At the GFN1-xTB (tight binding) level, rhombohedral Co$_{4}$GeSi$_{3}$ (R3) shows a volume of the unit cell (hexagonal axes) of 278.5 Å³, a number of atoms in the cell of 24 and a volume per atom of 11.60 Å³.
At the HSE06 level, trigonal Mg$_{3}$SeS$_{2}$ (P$\bar{3}$m1) shows a volume of the unit cell (Z = 1) of 110.8 Å³.
At the r2SCAN+SOC level, TiAuCuZn (F-43m) shows a volume of the unit cell of 234.7 Å³, a number of atoms in the cell of 16 and a volume per atom of 14.67 Å³.
At the MACE-MPA-0 (machine-learned potential) level, SrTiO3 (R3c) shows a volume of the unit cell (hexagonal axes) of 371.0 Å³ and a number of formula units Z of 6.